Simulation summary

| Formula | Space group | Method | Result |
|---|---|---|---|
| orthorhombic IrRuV₂ | #63 | DFT (r2SCAN) | field gradient Vzz (V) -0.79 ×10²¹ V/m²; field gradient's asymmetry (V) 0.32; quadrupole coupling size (V) 0.993 MHz; highest NQR line (V) 0.211 MHz; field gradient's asymmetry (Ru) 0.90 |
| tetragonal CrRh₂Ti₃ | #123 | DFT (r2SCAN) | field gradient Vzz (Cr) 4.22 ×10²¹ V/m²; field gradient's asymmetry (Cr) 0.00; quadrupole coupling size (Cr) 15.3 MHz; highest NQR line (Cr) 7.65 MHz; field gradient Vzz (Rh) -4.36 ×10²¹ V/m²; field gradient's asymmetry (Rh) 0.00 |
| tetragonal Ga₂LaZn₂ | #139 | DFT (r2SCAN) | field gradient Vzz (La) 5.49 ×10²¹ V/m²; field gradient's asymmetry (La) 0.00; quadrupole coupling size (La) 27.3 MHz; highest NQR line (La) 5.86 MHz; field gradient Vzz (Zn) -0.63 ×10²¹ V/m²; field gradient's asymmetry (Zn) 0.00 |
| monoclinic O₂ScSeTm | #11 | DFT (r2SCAN) | field gradient Vzz (Sc) 3.95 ×10²¹ V/m²; field gradient's asymmetry (Sc) 0.56; quadrupole coupling size (Sc) 21.0 MHz; highest NQR line (Sc) 4.35 MHz; field gradient Vzz (Se) 4.27 ×10²¹ V/m²; field gradient's asymmetry (Se) 0.71 |
| tetragonal CaCoCrP₂ | #119 | DFT (r2SCAN) | field gradient Vzz (P) -3.81 ×10²¹ V/m²; field gradient's asymmetry (P) 0.58 |
| BPSe4 | I-4 | DFT (r2SCAN) | field gradient Vzz (B) 0.156 ×10²¹ V/m²; field gradient's asymmetry (B) 0.00; quadrupole coupling size (B) 0.153 MHz; highest NQR line (B) 0.077 MHz; field gradient Vzz (P) 0.25 ×10²¹ V/m²; field gradient's asymmetry (P) 0.00 |
| tetragonal Ir₃La₂RhSb₄ | #115 | DFT (r2SCAN) | field gradient Vzz (La) 2.06 ×10²¹ V/m²; field gradient's asymmetry (La) 0.68; quadrupole coupling size (La) 10.3 MHz; highest NQR line (La) 2.09 MHz; field gradient Vzz (Rh) -5.27 ×10²¹ V/m²; field gradient's asymmetry (Rh) 0.00 |
| monoclinic As₂NZr₆ | #12 | DFT (r2SCAN) | field gradient Vzz (As) 5.28 ×10²¹ V/m²; field gradient's asymmetry (As) 0.80; quadrupole coupling size (As) 39.7 MHz; highest NQR line (As) 21.9 MHz; field gradient Vzz (N) 1.23 ×10²¹ V/m²; field gradient's asymmetry (N) 0.69 |
| VCr2Mn | I4/mmm | DFT (r2SCAN) | field gradient Vzz (V) -0.26 ×10²¹ V/m²; field gradient's asymmetry (V) 0.00; quadrupole coupling size (V) 0.326 MHz; highest NQR line (V) 0.070 MHz; field gradient Vzz (Mn) -1.72 ×10²¹ V/m²; field gradient's asymmetry (Mn) 0.00 |
| monoclinic As₄HfNi₃PdZr₂ | #6 | DFT (r2SCAN) | field gradient Vzz (Hf) -9.32 ×10²¹ V/m²; field gradient's asymmetry (Hf) 0.00; quadrupole coupling size (Hf) 760 MHz; highest NQR line (Hf) 163 MHz |
| monoclinic BiCs₃Se₆Y₂ | #12 | r2SCAN+rVV10 | field gradient Vzz (Y) 1.66 ×10²¹ V/m²; field gradient's asymmetry (Y) 0.03; field gradient Vzz (Bi) -6.54 ×10²¹ V/m²; field gradient's asymmetry (Bi) 0.04; quadrupole coupling size (Bi) 66.7 MHz; highest NQR line (Bi) 11.1 MHz |
| monoclinic Cd₃Co₂La₄ | #10 | DFT (r2SCAN) | field gradient Vzz (Co) 4.11 ×10²¹ V/m²; field gradient's asymmetry (Co) 0.09; quadrupole coupling size (Co) 41.8 MHz; highest NQR line (Co) 8.95 MHz |
| hexagonal Cu₆Hf₂Zr | #191 | DFT (r2SCAN) | field gradient Vzz (Hf) 10.5 ×10²¹ V/m²; field gradient's asymmetry (Hf) 0.00; quadrupole coupling size (Hf) 852 MHz; highest NQR line (Hf) 183 MHz; field gradient Vzz (Zr) 6.95 ×10²¹ V/m²; field gradient's asymmetry (Zr) 0.00 |
| Sr6Ag2O | P21/c | DFT (r2SCAN) | field gradient Vzz (Ag) 3.42 ×10²¹ V/m²; field gradient's asymmetry (Ag) 0.25; field gradient Vzz (O) -1.23 ×10²¹ V/m²; field gradient's asymmetry (O) 0.96; quadrupole coupling size (O) 0.763 MHz; highest NQR line (O) 0.203 MHz |
| Y2Pd3ZnSn4 | P-4m2 | DFT (r2SCAN) | field gradient Vzz (Y) 4.52 ×10²¹ V/m²; field gradient's asymmetry (Y) 0.05; field gradient Vzz (Zn) -1.45 ×10²¹ V/m²; field gradient's asymmetry (Zn) 0.00; quadrupole coupling size (Zn) 4.29 MHz; highest NQR line (Zn) 1.29 MHz |
| tetragonal GaNb₅Ta₂ | #139 | DFT (r2SCAN) | field gradient Vzz (Ta) 9.61 ×10²¹ V/m²; field gradient's asymmetry (Ta) 0.00; quadrupole coupling size (Ta) 737 MHz; highest NQR line (Ta) 158 MHz; field gradient Vzz (Ga) 1.19 ×10²¹ V/m²; field gradient's asymmetry (Ga) 0.00 |